DFT results

Compound	Symmetry	Method	Result
Au14SbAs	Amm2	r²SCAN	formation energy relative to the convex hull 99 meV atom⁻¹; cohesive energy Ec 3.24 eV atom⁻¹; density of states at the Fermi level 0.26 per eV per atom; γ_bare 9.9 mJ/(mol K²); ρ_calc 16.91 g/cc; E_form (SOC) 0.095 eV atom⁻¹
tetragonal ScGa₅Al	P4/mmm	r²SCAN	formation energy relative to the convex hull 99 meV atom⁻¹; cohesive energy Ec 3.31 eV atom⁻¹; density of states at the Fermi level 0.34 per eV per atom; γ_bare 5.60 mJ/(mol K²); ρ_calc 5.49 g/cc
Cs2In2Br5	Ima2	r2SCAN+rVV10	formation energy relative to the convex hull 66 meV atom⁻¹; cohesive energy Ec 2.95 eV atom⁻¹; density of states at the Fermi level 0.09 per eV per atom; γ_bare 1.89 mJ/(mol K²); ρ_calc 4.07 g/cc
trigonal MnFe₄Zn	P3̄m1	r²SCAN	formation energy relative to the convex hull 88 meV atom⁻¹; cohesive energy Ec 3.84 eV atom⁻¹; density of states at the Fermi level 0.61 per eV per atom; γ_bare 8.64 mJ/(mol K²); ρ_calc 7.71 g/cc
SrZn3Sn2	C2/m	r²SCAN	formation energy relative to the convex hull 105 meV atom⁻¹; cohesive energy Ec 2.37 eV atom⁻¹; density of states at the Fermi level 0.26 per eV per atom; γ_bare 3.72 mJ/(mol K²); ρ_calc 6.10 g/cc; E_form (SOC) -0.244 eV atom⁻¹
tetragonal CrFeNi₂	I4/mmm	r²SCAN	formation energy relative to the convex hull 90 meV atom⁻¹; cohesive energy Ec 4.37 eV atom⁻¹; density of states at the Fermi level 0.42 per eV per atom; γ_bare 3.92 mJ/(mol K²); ρ_calc 8.19 g/cc
orthorhombic Ce₃Os	Pnma	r²SCAN	formation energy relative to the convex hull 16 meV atom⁻¹; cohesive energy Ec 5.15 eV atom⁻¹; density of states at the Fermi level 1.74 per eV per atom; γ_bare 16.40 mJ/(mol K²); ρ_calc 8.97 g/cc; E_form (SOC) -0.127 eV atom⁻¹
NbCoRuRh	Pmmm	r²SCAN	formation energy relative to the convex hull 55 meV atom⁻¹; cohesive energy Ec 5.99 eV atom⁻¹; density of states at the Fermi level 0.72 per eV per atom; γ_bare 6.76 mJ/(mol K²); ρ_calc 10.65 g/cc
trigonal Mg₃Cu₈In	P3m1	r²SCAN	formation energy relative to the convex hull 3 meV atom⁻¹; cohesive energy Ec 3.34 eV atom⁻¹; density of states at the Fermi level 0.36 per eV per atom; γ_bare 10.3 mJ/(mol K²); ρ_calc 6.83 g/cc
orthorhombic Co₅IrPt₆	Immm	r²SCAN	formation energy relative to the convex hull 30 meV atom⁻¹; cohesive energy Ec 5.50 eV atom⁻¹; density of states at the Fermi level 0.57 per eV per atom; γ_bare 16.1 mJ/(mol K²); ρ_calc 16.75 g/cc; E_form (SOC) -0.092 eV atom⁻¹
BaSr4Pd	C2/m	r²SCAN	formation energy relative to the convex hull 47 meV atom⁻¹; cohesive energy Ec 2.42 eV atom⁻¹; density of states at the Fermi level 0.67 per eV per atom; γ_bare 9.42 mJ/(mol K²); ρ_calc 3.35 g/cc
tetragonal Sr₄Ag₃Bi₈	P4̄m2	r2SCAN+rVV10	formation energy relative to the convex hull 103 meV atom⁻¹; cohesive energy Ec 2.99 eV atom⁻¹; density of states at the Fermi level 0.57 per eV per atom; γ_bare 20.2 mJ/(mol K²); ρ_calc 8.55 g/cc; E_form (SOC) -0.510 eV atom⁻¹